Simulation summary

Q: What does r2SCAN give for Tl2AgPdF6 (I4/m, no. 87)?
A: The ρ × λ (worst axis) is 68.4 ×10⁻¹⁶ Ω m² and the charge-current spin polarization P_j is 100 %.

Task: estimate the r2SCAN result for Zr2Fe3Al (P63/mmc, no. 194).
Answer: ρ × λ (worst axis) 44.2 ×10⁻¹⁶ Ω m²

Task: estimate the r2SCAN result for Mg4Pd9Al24 (P-1, no. 2).
Answer: ρ × λ (worst axis) 38.8 ×10⁻¹⁶ Ω m²

Q: What does r²SCAN+rVV10 give for Y3InTe (P21/m, no. 11)?
A: The ρ × λ (worst axis) is 68.3 ×10⁻¹⁶ Ω m².

Q: What does r2SCAN give for SrCa2YPd (P4/mmm, no. 123)?
A: The ρ × λ (worst axis) is 38.4 ×10⁻¹⁶ Ω m².

Task: estimate the r2SCAN result for LaRh2P (Cmcm, no. 63).
Answer: ρ × λ (worst axis) 26.1 ×10⁻¹⁶ Ω m²

Q: What does r2SCAN give for V4Ge2N (Pbam)?
A: The ρ × λ (worst axis) is 31.3 ×10⁻¹⁶ Ω m².

Q: What does r2SCAN give for Sc4FeBi (C2/c, no. 15)?
A: The ρ × λ (worst axis) is 65.9 ×10⁻¹⁶ Ω m² and the charge-current spin polarization P_j is -35 %.

Q: What does r2SCAN give for NaPt2Ga2 (P4/mbm)?
A: The ρ × λ (worst axis) is 15.5 ×10⁻¹⁶ Ω m².

Q: What does r²SCAN+rVV10 give for SrNiBi3 (Pmn21, no. 31)?
A: The ρ × λ (worst axis) is 24.9 ×10⁻¹⁶ Ω m².

Q: What does r2SCAN give for Mg8In3Bi2 (Cmmm, no. 65)?
A: The ρ × λ (worst axis) is 31.2 ×10⁻¹⁶ Ω m².

Q: What does r2SCAN give for Ca2NiN2 (C2/m, no. 12)?
A: The ρ × λ (worst axis) is 796 ×10⁻¹⁶ Ω m².

Task: estimate the r2SCAN result for YCo6Ge6 (Immm, no. 71).
Answer: ρ × λ (worst axis) 79.0 ×10⁻¹⁶ Ω m²

Q: What does r2SCAN give for Pt3As2 (Ibam)?
A: The ρ × λ (worst axis) is 27.7 ×10⁻¹⁶ Ω m².

Q: What does r2SCAN give for Sr2MgGa2 (C2/m)?
A: The ρ × λ (worst axis) is 39.8 ×10⁻¹⁶ Ω m².

Task: estimate the r2SCAN result for Nb2Cr4Si5 (Ibam, no. 72).
Answer: ρ × λ (worst axis) 59.0 ×10⁻¹⁶ Ω m²